{"formula": "SbSCl", "sg": "Pnma", "xc": "r²SCAN + spin-orbit coupling", "spin-orbit-induced spin splitting in the valence band [meV]": 0.00, "linear spin-splitting coefficient for holes [eV Å]": 0.00, "SOC-induced conduction-band spin splitting [meV]": 0.00, "conduction band spin splitting parameter αc [eV Å]": 0.00}
{"formula": "spinel ZnFe2O4", "sg": "Fd-3m, No. 227", "xc": "PBE+D3", "Fe spin moment [Bohr magnetons]": 3.60, "O spin moment [Bohr magnetons]": 0.08, "experimental value": "ordered moment 4 μB (spinel, for Fe, extrapolated to 0 K)"}